Computed values

crystal & symmetry & functional & result \\
\hline
MnPSe3 & C2/m & r²SCAN+rVV10 & heat capacity at constant volume (50 K) 42.0 J/(mol K); heat capacity at constant volume (100 K) 78.5 J/(mol K); heat capacity at constant volume (200 K) 104.5 J/(mol K); heat capacity at constant volume (298 K) 114.0 J/(mol K); heat capacity at constant volume (600 K) 121.5 J/(mol K); heat capacity at constant volume (1000 K) 123.5 J/(mol K) \\
orthorhombic Al1 N1 O1 Zn1 & Pmc2$_1$ & r2SCAN & 300 K volume 11.13 A^3/atom; density ρ at T = 300 K 4.56 g cm⁻³; bulk modulus without zero-point or thermal effects 172 GPa; K(T = 0 K) 167 GPa; K(T = 300 K) 166 GPa; heat capacity at constant pressure (T = 300 K) 70.4 J/(mol K) \\
hexagonal Cu2 Hf1 Zn3 & P6/mmm & r2SCAN & ΔE$_{hull}$ 23 meV per atom; E$_{coh}$ 3.28 eV atom⁻¹; density of states at the Fermi level 0.30 per eV per atom; γ$_{band}$ 4.20 mJ/(mol K²); crystal density 9.71 g cm⁻³; formation energy per atom including spin-orbit coupling -0.184 eV atom⁻¹ \\
monoclinic Ba3 Mo1 O9 Ti2 & C2/m & r²SCAN+U & vibrational contribution to the entropy at 50 K 20 J/(mol K); vibrational contribution to the entropy at 100 K 81 J/(mol K); vibrational contribution to the entropy at 200 K 216 J/(mol K); vibrational contribution to the entropy at 298 K 328 J/(mol K); vibrational contribution to the entropy at 600 K 561 J/(mol K); vibrational contribution to the entropy at 1000 K 746 J/(mol K) \\